First-principles data

When pyrochlore Sn2Ta2O7 is calculated with r2SCAN, the bulk modulus is 166 GPa.
When magnesium zirconium oxide (Mg2Zr5O12) [P-1, no. 2] is calculated with r2SCAN, the bulk modulus is 184 GPa.
We ran r²SCAN+rVV10 on Sb2Se2S [Pnma, no. 62] and found that its bulk modulus is 31 GPa.
We ran r2SCAN on beta1-Mg3In and found that its bulk modulus is 45 GPa.
When the Pd-Cu-Sn compound Pd6CuSn2 [P42/mnm, no. 136] is calculated with r2SCAN, the bulk modulus is 164 GPa.
We ran r2SCAN on the Hf-Fe-Ru compound Hf2FeRu [P4/mmm, no. 123] and found that its bulk modulus is 183 GPa.
When the Sc-Ir-Zn compound Sc5Ir6Zn [Immm, no. 71] is calculated with r2SCAN, the bulk modulus is 184 GPa.
We ran r²SCAN+rVV10 on lithium cadmium gallium sulfide (LiCd2GaS4) [I-42m, no. 121] and found that its bulk modulus is 54 GPa.
When thallium gallium titanium oxide (Tl9GaTi3O12) [Pm, no. 6] is calculated with r2SCAN, the bulk modulus is 21 GPa.
When the Pd-Pt-Zn compound Pd4Pt3Zn2 [C2/m, no. 12] is calculated with r2SCAN, the bulk modulus is 198 GPa.
We ran r2SCAN on scandium indium oxide (Sc3InO) [Pmmm, no. 47] and found that its bulk modulus is 95 GPa.
We ran r2SCAN on rock-salt lanthanum monoxide (NM calculation) and found that its bulk modulus is 135 GPa.
We ran r²SCAN+U on Cu2CrO5 [C2/m] and found that its bulk modulus is 71 GPa.
When Li2EuGeS4 [I-42m] is calculated with r2SCAN, the bulk modulus is 45 GPa.
We ran r2SCAN on Pt6Cu2B [Fm-3m] and found that its bulk modulus is 228 GPa.
We ran r2SCAN on Nb9O21(PO4) [C2] and found that its bulk modulus is 169 GPa.